Pb2HfZrO6 (space group R3) | DFT-PBEsol | electron effective mass m*: 0.97 mₑ
Ba3Be3AsP2H3 (space group R3) | SCAN+rVV10 | electron effective mass m*: 0.87 mₑ
SnBr2I2 (space group C2/c), under 0.5 GPa | DFT (LDA) | electron effective mass m*: 0.75 mₑ
BiSCl (bismuth sulfochloride) (space group Pnma) | r²SCAN+rVV10 | electron effective mass m*: 0.60 mₑ
CsScS2 (space group P-3m1) | DFT-PBEsol | electron effective mass m*: 0.52 mₑ
GeSb2Te4 (GST124) (space group R3m) | r²SCAN+rVV10 | electron effective mass m*: 0.22 mₑ
C16H11CdIN2O (space group P-1) | r²SCAN+rVV10 | electron effective mass m*: 2.40 mₑ
C11H16BrClNOPt (space group P-1) | r²SCAN+rVV10 | electron effective mass m*: 4.30 mₑ